crystal; symmetry; method; remark; result
Ni8Al; I4/mmm; EAM (force field); -; cell volume V (18 atoms) 197.0 Å³
hafnium titanium tantalum silicide HfTiTa2Si8; Cm; MACE-MPA-0 (machine-learned potential); -; "cell volume V 357.7 Å³; number of formula units Z 2"
PdCuIn2Bi4 intermetallic; P3m1; r²SCAN; -; "cell volume 213.4 Å³; number of formula units Z 1"
Hf2AuAl intermetallic; I4/mmm; HSE12; -; cell volume V (8 atoms) 149.1 Å³
Zr2NiSi; P21/m; HSE06; -; "cell volume V (Z = 2) 138.8 Å³; volume per atom 17.35 Å³"
cubic magnesium dioxide; -; BLYP; -; "cell volume 119.3 Å³; number of formula units Z 4"
Y2CuPt intermetallic; Fm-3m; LDA; -; "unit cell volume 314.6 Å³; number of atoms in the cell 16; volume per atom 19.66 Å³"
rubidium lithium nickel fluoride Rb2LiNiF6; C2/m; r2SCAN+U; -; "unit-cell volume (40 atoms) 550.4 Å³; volume per atom 13.76 Å³"
chromium(VI) fluoride (CrF6); R-3; LDA+U; -; "unit-cell volume (hexagonal axes) 227.9 Å³; number of atoms in the cell 21"
lanthanum nickel silicide La3Ni4Si2; C2/m; r²SCAN; -; unit cell volume (Z = 2) 353.7 Å³
Hf3Pd2Zn intermetallic; P4mm; r2SCAN+D3(BJ); -; "unit-cell volume 106.0 Å³; number of formula units Z 1"
magnesium zirconium trioxide (MgZrO3); R3c; r2SCAN+rVV10; -; "cell volume V (hexagonal axes, Z = 6) 341.1 Å³; volume per atom 11.37 Å³"
NbSn2 intermetallic; I4/mmm; r2SCAN+D3(BJ)-ATM; -; unit cell volume (6 atoms) 122.9 Å³
NaKSeS; P3m1; r²SCAN; -; "cell volume 115.8 Å³; number of atoms in the cell 4"
cubic cesium lead tribromide; Pm-3m; SCAN; -; volume of the conventional unit cell (5 atoms) 207.3 Å³
Li3Ag3Sn2 intermetallic; Pmm2; PBE; -; volume of the conventional unit cell (8 atoms) 147.4 Å³
Zr2CoNi intermetallic; P21/m; EAM (force field); doubtful: it relaxed to a cell whose proportions differ from the given one's by over 8%; volume of the conventional unit cell (Z = 2) 128.1 Å³
hafnium tantalum carbide HfTa3C2; P3m1; r²SCAN; -; "unit cell volume 85.92 Å³; number of atoms in the cell 6; volume per atom 14.32 Å³"
potassium zinc hydride K3ZnH5; I4/mcm; r²SCAN; -; "unit cell volume 619.6 Å³; number of formula units Z 4"
chalcopyrite copper indium disulfide; I-42d; SevenNet-0 (machine-learned potential); -; "unit cell volume (16 atoms) 346.9 Å³; volume per atom 21.68 Å³"
lithium bismuth oxide Li7BiO6; R3; PET-OMat-S (machine-learned potential); -; "cell volume (hexagonal axes) 427.6 Å³; number of atoms in the cell 42"
Zr2CN; R-3m; r²SCAN; -; "unit cell volume (hexagonal axes, Z = 3) 150.9 Å³; volume per atom 12.58 Å³"
La5YAu4Zn2 intermetallic; I4mm; HSE06; -; cell volume V (Z = 2) 633.9 Å³
CoCu2GeAs3; C2/m; r2SCAN+rVV10; -; "volume of the conventional unit cell 2191 Å³; number of formula units Z 20"
barium bismuth tantalum selenide Ba2BiTaSe6; Fm-3m; MACE-MPA-0 (machine-learned potential); -; "volume of the unit cell (40 atoms) 1264 Å³; volume per atom 31.60 Å³"
cadmium aluminum indium oxide CdAlInO4; Imma; SCAN+rVV10; -; "unit cell volume 336.5 Å³; number of formula units Z 4; volume per atom 12.02 Å³"
W2MoS3O6; Cmmm; PET-OMAD-S (machine-learned potential); -; "volume of the unit cell 436.1 Å³; number of formula units Z 2"
CrRh2Sn intermetallic; I4/mmm; r²SCAN; -; volume of the unit cell (Z = 2) 121.1 Å³
Mg4GeBr4; P-43m; PBE; -; "cell volume V 280.2 Å³; number of atoms in the cell 9"
PtPdTe3S; P3m1; rVV10; -; unit cell volume (Z = 1) 144.8 Å³
zirconium hafnium titanium oxide ZrHfTi2O8; P-1; PBE; -; "unit cell volume (12 atoms) 141.1 Å³; volume per atom 11.76 Å³"
titanium (Ti); P6/mmm; PET-OMat-S (machine-learned potential); -; "unit cell volume (3 atoms) 51.43 Å³; volume per atom 17.14 Å³"